formula  space group  method  spin splitting between the valence band edges [eV]  opposite-spin CBM relative to the overall CBM [eV]
CH4EuNaO7P2  P21/c, no. 14  r²SCAN+rVV10  0.11  3.88
TlCuPuS3  Cmcm  r2SCAN  0.24  1.25
Ra2Cu(OH)6  P21/c  r²SCAN+U  0.80  1.33
CrTi(PO4)3  P1, no. 1  r²SCAN+U  0.12  1.63
(NH4)3KCu2Cl8·4H2O  P-4  r²SCAN+U+rVV10  0.36  3.16
RaUS3  Pnma  r²SCAN+rVV10  1.45  0.92
KLaPuBr6  P-31c, no. 163  r²SCAN+U  4.01  0.07
CsRb2CrF6  P-1  r²SCAN+U  2.19  0.62
GdCl3  Cmcm, no. 63  r²SCAN+rVV10  0.01  0.32
CeB2O4Br  P-1  r²SCAN+U  0.92  0.85
RbLi6NpO6  R-3m, no. 166  r²SCAN+U  1.31  0.62